Computed values

| compound | space group | case | theory | remark | result | experiment |
|---|---|---|---|---|---|---|
| monoclinic TlMn3B4O12 | C2, No. 5 | - | r2SCAN+U | - | nearest-neighbour bond length d(B–O) 1.36 Å; nearest-neighbour bond length d(Mn–O) 1.90 Å; nearest-neighbour bond length d(Tl–O) 2.30 Å | - |
| tetragonal Hg2Cs3Cl2F5 | I4/mmm, No. 139 | - | r2SCAN+rVV10 | - | electron effective mass m* 0.49 m0 | - |
| orthorhombic Pd2B (110) on rhombohedral InSe (0001) | - | - | r2SCAN+rVV10 | - | shortest distance across the interface 2.56 Å; interface dipole potential step ΔV -0.03 eV | - |
| tetragonal Ag2CuMg | I4/mmm, No. 139 | - | r2SCAN meta-GGA | - | average volume per atom 16.0 Å³ per atom | - |
| tetragonal NiBiSbO6 | P4_2nm, No. 102 | - | r2SCAN+U | - | magnetization M 0.00 μB/atom | - |
| tetragonal MgGeP2 | I-42d, No. 122 | vacancy on the P sublattice | r2SCAN with HSE06 band edges | further charges may be stable | 0–0 transition energy for hole capture starting from charge state -1 1.09 eV; relaxation energy E_rel (hole capture, initial charge -1) 0.24 eV; avg. phonon energy (h⁺ capture at q = -1) 25 meV; lower limit of the Huang-Rhys parameter for hole capture at q = -1 9.6; classical barrier ΔE_b for non-radiative hole capture in the -1 charge state 0.77 eV; vertical emission energy for radiative hole capture by the -1 state 0.86 eV | - |
| Sr3AlSb3 | Cmce | - | r2SCAN+rVV10 | - | dE_g/dP -39.2 meV/GPa; theoretical band gap volume deformation potential 1.51 eV; theoretical change in the smallest direct energy gap per unit volumetric strain 1.51 eV; bulk modulus (K) 38.6 GPa | bulk modulus 34.2 GPa (speed of sound) |
| trigonal Mn2AgTl3Cl9 | P-3m1, No. 164 | - | HSE06 hybrid DFT | - | maximum absolute local magnetic moment on Mn (atomic-sphere integration) 4.28 μB; maximum absolute local magnetic moment on Ag (atomic-sphere integration) 0.17 μB | - |
| tetragonal MnCuS2 | I-42d, No. 122 | - | r2SCAN meta-GGA | - | ħω_p (intraband, unscreened) 3.60 eV; smallest principal Drude plasma energy ħω_p 3.50 eV; lowest plasmon frequency 1.63 eV; width Δ(ħω) of the transparency band above the plasmon 0.67 eV; solar absorptance of an opaque sample 57 %; visible light transmission (VLT) through a 10 nm film 84 % | - |
| tetragonal GeO2 | - | H interstitial defect paired with an As dopant on a Ge site | HSE06 hybrid DFT | - | binding energy E_b (Fermi energy at the valence band edge, positive if bound) -0.37 eV; binding energy E_b (Fermi energy at mid-gap, positive if bound) -0.37 eV; binding energy E_b (Fermi energy at the conduction band edge, positive if bound) 0.86 eV; binding energy E_b (neutral pair from neutral constituents, positive if bound) 1.12 eV | - |
| cubic GaMn2S4 | Fd-3m, No. 227 | - | HSE06 hybrid DFT | not the ground state | theoretical band gap 0.00 eV | - |
| orthorhombic NiNbAs | Pnma, No. 62 | - | r2SCAN with spin–orbit coupling | The undoped crystal's own electrons and holes change the coefficient by 10 μV/K or more up to 10²¹ per cm³ at 300 K, up to 10²¹ at 600 K and up to 10²¹ at 900 K, and the second set's often at heavier doping and lower temperature too. Those values, of which some even have their sign reversed, hang on the overlap, and on giving electrons and holes the same relaxation time. r2SCAN can close a real gap. HSE06 gives these bands no gap | S (undoped, 300 K) 14 μV K⁻¹; S (undoped, 600 K) 4 μV K⁻¹; S (undoped, 900 K) -2 μV K⁻¹ | - |